{"compound": "Ir2Se2BrCl", "space_group": "Pmm2", "method": "HSE06 hybrid DFT", "calculated smallest direct band-gap energy Eg,dir [eV]": 0.69}